Computed values

crystal & symmetry & functional & calculated bandgap energy [eV] \\
\hline
BAlP2 & P-4m2 & HSE06@PBE & 1.36 \\